First-principles data

crystal	symmetry	case	method	result
HfNbN2	P-6m2	on the lattice of HfWN2	GGA-PBEsol	phonon-limited electrical resistivity ρc at 300 K 43.46 μΩ-cm; λ 0.388
ZrTaC2	P-6m2, no. 187	-	GGA-PBEsol	phonon-limited electrical resistivity ρc at 300 K 30.69 μΩ-cm; λ 1.169; conduction-electron mean free path at 300 K 2.824 nm